Simulation summary

| formula | space group | method | HSE06 mean altermagnetic band splitting [eV] |
|---|---|---|---|
| FeSbO4 | P21/c | a test of r2SCAN+U's magnetic order (no splitting calculated) | 0.000 |